Computed values

- Fe$_9$Hf$_2$Th (space group No. 160): r2SCAN magnetisation μ0M in r2SCAN 1.29 T, self-consistent anisotropy field in r2SCAN 15.4 T, self-consistent bound on the energy product in r2SCAN 329 kJ/m³, self-consistent magnetic hardness κ in r2SCAN 2.45